formula, space group, case, theory, "calculated least direct gap by G0W0, before the exciton [eV]"
Li4TiO4, Cmcm, gap: G0W0, G0W0@r2SCAN, 7.86
Cs2TiO3, Cmce, gap: G0W0, G0W0@r2SCAN, 6.52